DFT results

rhombohedral Nb3 O24 P6 Ru1 (space group R3, rhombohedral)
functional: DFT-r2SCAN
formation energy per atom: -2.45 eV/atom

monoclinic Cl6 In1 Sn1 Ti1 (space group C2, monoclinic)
functional: r2SCAN+U+rVV10
electron effective mass m*: 8.60 m0

rhombohedral Ca1 Ce3 Rb3 S8 (space group R3̄m, rhombohedral)
functional: r2SCAN+rVV10
transport spin polarization P_t: 100 %

monoclinic Li6 S7 Sb2 (space group C2/m, monoclinic)
functional: DFT-r2SCAN
Sb 5s electron count per atom (filled states): 1.6
band center ε_5s − E_F of occupied Sb states: -9.56 eV
Sb 5p electron count per atom (filled states): 2.4
S 3p electron count per atom (filled states): 5.0
band center ε_3p − E_F of occupied S states: -2.62 eV